DFT results

1. Zn₂Sn₃Te₅ (space group R3m, No. 160), temperature: 600, bands: hse06, carriers: electrons, doping: 19: derived from AMSET without the carriers' screening of phonons (r²SCAN's bands fitted to HSE06's, with spin-orbit coupling), and from the phonons' Boltzmann equation (r²SCAN+rVV10) peak figure of merit with electrons at 600 K for the lattice scaled from 300 K 0.92